First-principles data

## Cs2KZrOH5 (space group I4mm), +0.5% uniaxial strain along [100]
PBEsol results
lowest optical phonon at the zone centre (negative if imaginary): -105.3 cm⁻¹
mean electronic relative permittivity: 3.332
long-wavelength refractive index (mean over directions): 1.825

## BaZnGa (space group P63/mmc)
PBEsol results
bulk modulus: 38 GPa

## Al3LaPd2 (space group P6/mmm)
r2SCAN results
mean phonon frequency (La): 109 cm-1
mean phonon frequency (Pd): 106 cm-1
mean phonon frequency (Al): 243 cm-1

## zinc blende indium monoarsenide (space group F-43m), P substituting for As, at the allowed chemical potentials that minimize its formation energy
r2SCAN+rVV10 with HSE06 band edges results
formation energy with Fermi level in mid gap: 0.04 eV